Simulation summary

## ZnSnF₄ (space group P-1)
HSE06 hybrid DFT results
volume of the unit cell: 172.2 Å³
number of atoms in the cell: 12
volume per atom: 14.35 Å³

## beta-tin silicon
GFN1-xTB (tight binding) results
volume of the unit cell (4 atoms): 67.26 Å³

## Ag₁₆Cu₈NiO₄(PO₄)₇ (space group P1)
r2SCAN meta-GGA results
volume of the unit cell (Z = 1): 817.3 Å³

## Ca₂IrGaO₆ (space group C2/m)
DFT (PBEsol) results
volume of the unit cell (Z = 2): 224.8 Å³

## NaIn₃P₂Te₂ (space group P-4m2)
PBEsol+D3(BJ) results
volume of the unit cell: 237.1 Å³
number of formula units Z: 1
volume per atom: 29.64 Å³

## CaZnSi (space group Cmcm)
PET-MAD-S 1.6 (machine-learned potential) results
volume of the unit cell: 253.5 Å³
number of atoms in the cell: 12
volume per atom: 21.12 Å³

## Gd₃MgAlS₇ (space group P6₃)
r2SCAN meta-GGA results
volume of the unit cell: 511.2 Å³
number of formula units Z: 2

## Sr8Bi4O17 (space group Cm)
r2SCAN meta-GGA results
volume of the unit cell: 954.1 Å³
number of formula units Z: 2

## Zr₃MoRu₂Si₃ (space group Amm2)
DFT (PBEsol) results
volume of the unit cell: 284.2 Å³
number of atoms in the cell: 18

## ordered Ba₀.₅Sr₀.₅Y₂O₄ (space group F-43m)
GAM results
volume of the unit cell: 988.4 Å³
number of atoms in the cell: 56

## hexagonal rubidium hexafluorogermanate (space group P6₃mc)
r2SCAN meta-GGA results
volume of the unit cell (18 atoms): 292.7 Å³
volume per atom: 16.26 Å³

## CaInAlSe4 (space group I-4)
PET-OMat-S (machine-learned potential) results
volume of the unit cell: 432.0 Å³
number of formula units Z: 2
volume per atom: 30.86 Å³

## Ca3GdNP2 (space group Immm)
DFT (PBEsol) results
volume of the unit cell: 307.3 Å³
number of formula units Z: 2

## wurtzite MgTe (space group P63mc)
DFT (PBE) results
volume of the unit cell (4 atoms): 138.4 Å³

## NiAuP₃ (space group C2/m)
DFT (PBE) results
volume of the unit cell: 328.4 Å³
number of formula units Z: 4

## Ba₂S₅O (space group C2)
r2SCAN meta-GGA results
remark: doubtful: it relaxed to a cell whose proportions differ from the given one's by over 8%
volume of the unit cell (Z = 2): 447.1 Å³